DFT results

Crystal, Space group, Theory, Remark, Result
body-centered tetragonal indium, -, r2SCAN, -, unit cell volume 52.70 Å³; number of atoms in the cell 2
ZrMoN2, P-6m2, PBE, -, unit cell volume (Z = 1) 44.78 Å³; volume per atom 11.20 Å³
MoGe, P-6m2, PBEsol, -, unit cell volume 31.10 Å³; number of atoms in the cell 2
SnCo4Fe3, P4/mmm, PET-OMat-S (machine-learned potential), -, unit cell volume 99.85 Å³; number of atoms in the cell 8
zinc-blende magnesium selenide, -, PBEsol, -, unit cell volume 209.4 Å³; number of atoms in the cell 8
MgZnCl4, I-4, r2SCAN, -, unit cell volume 327.4 Å³; number of formula units Z 2; volume per atom 27.28 Å³
ZnAu5Sr, I-4m2, PET-MAD-S 1.6 (machine-learned potential), -, unit cell volume (14 atoms) 276.6 Å³; volume per atom 19.76 Å³
strontium hafnate, Imma, PBEsol, -, unit cell volume 269.7 Å³; number of atoms in the cell 20
K2Li4SbAs, Pmm2, MACE-MPA-0 (machine-learned potential), -, unit cell volume (8 atoms) 205.7 Å³
CdCaF4, P4/mmm, LDA, -, unit cell volume (6 atoms) 76.86 Å³
CuZn, Pmmn, vdW-DF-cx, -, unit cell volume (4 atoms) 49.42 Å³; volume per atom 12.35 Å³
WNiB2O7, P1, r2SCAN+U, -, unit cell volume 102.3 Å³; number of atoms in the cell 11
Hg2GeTe4, I-4, MACE-MPA-0 (machine-learned potential), -, unit cell volume (14 atoms) 489.5 Å³; volume per atom 34.97 Å³
SnSi3, I-42d, LDA, -, unit cell volume 287.1 Å³; number of formula units Z 4
SnAu2S2Te, Cmc21, PET-OMAD-S+D3(BJ) (machine-learned potential), doubtful: it relaxed to a cell whose proportions differ from the given one's by over 8%, unit cell volume (24 atoms) 574.1 Å³
cubic cesium germanium tribromide, Pm-3m, PBEsol, -, unit cell volume (5 atoms) 163.1 Å³